First-principles data

According to r2SCAN meta-GGA, Mn1 Pt5 Zn6 (space group No. 65) has a distance to the convex hull of 24 meV per atom, a cohesive energy of 3.95 eV per atom, a D(E<sub>F</sub>) of 0.25 per eV per atom, a γ<sub>bare</sub> of 7.1 mJ/(mol K²), a density of 13.86 g/cm3 and a heat of formation with spin-orbit effects included of -0.546 eV per atom. At the r²SCAN+rVV10 level, MgCd4S5 (space group I-4) shows a phonon entropy at 50 K of 56 J/(mol K), a phonon entropy at 100 K of 131 J/(mol K), a phonon entropy at 200 K of 253 J/(mol K), a phonon entropy at 298 K of 340 J/(mol K), a phonon entropy at 600 K of 507 J/(mol K) and a phonon entropy at 1000 K of 632 J/(mol K). According to r2SCAN meta-GGA, Sc3PTe2 (space group C2/m) has a distance to the convex hull of 36 meV per atom, a cohesive energy of 4.82 eV per atom, a D(E<sub>F</sub>) of 0.58 per eV per atom, a γ<sub>bare</sub> of 8.16 mJ/(mol K²), a density of 5.03 g/cm3 and a heat of formation with spin-orbit effects included of -1.482 eV per atom. At the r²SCAN+rVV10 level, Er1 K1 S2 (space group No. 166) shows a constant-volume heat capacity (Cv, 50 K) of 26.8 J/(mol K), a constant-volume heat capacity (Cv, 100 K) of 60.4 J/(mol K), a constant-volume heat capacity (Cv, 200 K) of 86.4 J/(mol K), a constant-volume heat capacity (Cv, 298 K) of 93.2 J/(mol K), a constant-volume heat capacity (Cv, 600 K) of 98.0 J/(mol K) and a constant-volume heat capacity (Cv, 1000 K) of 99.2 J/(mol K).